HSE06+D3 run on monoclinic AsSeBr (space group P21/m, No. 11) finished: average of the 6 shortest interatomic distances from the As site = 2.723 Å